Computed values

Within r2SCAN meta-GGA, Sr3Ag2Au4 (space group C2/m) is found to have a Re(ε) at 633 nm of -3.0 and an imaginary part of the dielectric function at 633 nm of 13.
Within HSE06 hybrid DFT, the point defect $\mathrm{F_{O}}$ in Ba$_3$In$_2$O$_6$ (space group #139) (site multiplicity 4, Wyckoff letter e, coordinates 0 0 0.3) is found to have a transition level ε(0/+) measured from the VBM of 2.09 eV and a donor ionization energy (0/+) of 0.01 eV.
Within r2SCAN meta-GGA, Ca$_2$O$_7$Ta$_2$ (space group #36) is found to have an electronic dielectric constant of 4.17, a phonon contribution to the static permittivity of 62.7, an index of refraction (n) of 2.04, an optical birefringence of 0.066, an optical reflectivity at photon energies below E$_g$ of 0.117 and a clamped-ion polarisability of 17.7 Å³ per formula unit.
Within DFT-LDA, InY$_3$Zn$_2$ (space group #123) is found to have a calculated bandgap energy of 0.00 eV.